First-principles data

Within r²SCAN+D4, GaNH2 (P3m1) is found to have a cell volume of 40.60 Å³ and a number of atoms in the cell of 4.

Within DFT (r2SCAN), Pb2Sn2S2TeSe (C2/m) (remark: doubtful: the cells may differ in a second way, such as a distortion that only some of them made, so their differences needn't come from the stated change) is found to have a volume of the unit cell of 919.7 Å³ and a number of formula units Z of 4.

cadmium zinc sulfide (CdZn2S3) (Cc) was studied in r²SCAN+rVV10, where its conventional cell volume (Z = 4) equals 505.4 Å³.

Within DFT (r2SCAN), zirconium palladium gold carbide (Zr11PdAu3C10) (P-3) is found to have a cell volume V of 1060 Å³ and a number of atoms in the cell of 75.